First-principles data

compound; symmetry; case; theory; remark; result; experimental value
FeNi; C2/m; -; r²SCAN; -; "magnetisation 1.81 T; spin polarisation at Fermi level -55 %"; FeNi (Fm-3m): saturation magnetisation = 1.596 T (298 K)
KMg3Pd(AsO4)3; C2/c; -; r²SCAN; -; volume 12 Å³/atom; -
alpha-quartz SiO2; -; Hf incorporated on the Si sublattice next to an interstitial Na atom (Hf_Si–Na_i); HSE; -; binding energy (positive if they attract) (Hf_Si(0) + Na_i(+1) → Hf_Si–Na_i(+1)) 0.21 eV; -
Pd2PtCuHg2; P4mm; -; r²SCAN; -; "shear modulus 45 GPa; Young's modulus 122 GPa"; -
La2Ni3Ru; R-3m; 99Ru Mössbauer spectrum; r²SCAN; -; "isomer shift against Ru metal (Ru) -0.01 mm/s; quadrupole coupling (Ru) -0.79 mm/s; field gradient Vzz (Ru) -10.1 ×10²¹ V/m²; field gradient's asymmetry (Ru) 0.00"; -
TlF3; Pnma; -; r²SCAN; -; "rms displacement at 298 K (Tl, a) 0.074 Å; rms displacement at 298 K (Tl, b) 0.089 Å; rms displacement at 298 K (Tl, c) 0.090 Å; rms displacement at 298 K (F, a) 0.107 Å; rms displacement at 298 K (F, b) 0.112 Å; rms displacement at 298 K (F, c) 0.114 Å"; -
TiPdCuGa; F-43m; -; r²SCAN; -; "interband ε2 (0.5 eV) 3.5; interband ε2 (0.75 eV) 32; interband ε2 (1 eV) 39; interband ε2 (1.25 eV) 36; interband ε2 (1.5 eV) 24; interband ε2 (2 eV) 13"; -
PrNiSb2; P4/nmm; -; r²SCAN; -; "reflectance (450 nm) 50 %; reflectance (550 nm) 43 %; reflectance (633 nm) 47 %; reflectance (650 nm) 49 %"; -
Hf6FeBi2; P-62m; -; r²SCAN; -; "mean Bader basin volume (Hf) 18.4 Å³; mean Bader basin volume (Fe) 20.9 Å³; mean Bader basin volume (Bi) 30.9 Å³"; -
Ga0.9375Al0.0625Sb/AlSb interface on GaSb(110); -; -; HSE06 with spin–orbit coupling; -; "electron barrier from the first layer into the second 0.396 eV; hole barrier from the first layer into the second 0.396 eV; calculated first layer's gap 0.640 eV; calculated second layer's gap 1.433 eV"; -
TaNiP; Pnma; -; r²SCAN with spin–orbit coupling; The undoped crystal's own electrons and holes change the coefficient by 10 μV/K or more up to 10²¹ per cm³ at 300 K, up to 10²¹ at 600 K and up to 10²¹ at 900 K, and the second set's often at heavier doping and lower temperature too. Those values hang on the overlap, and on giving electrons and holes the same relaxation time. r2SCAN can close a real gap. HSE06 gives these bands no gap; "undoped carriers of each sign (300 K) 2.6e+20 per cm³; undoped carriers of each sign (600 K) 4.2e+20 per cm³; undoped carriers of each sign (900 K) 7.2e+20 per cm³"; -
Mg4Ti2O3N3; P-3m1; -; r²SCAN, for the best-conducting or the mean polarisation; above a zero of ε1 at 1.14 eV that is too damped to count; energy of the lowest plasmon for the best-conducting or the mean polarisation 18.13 eV; -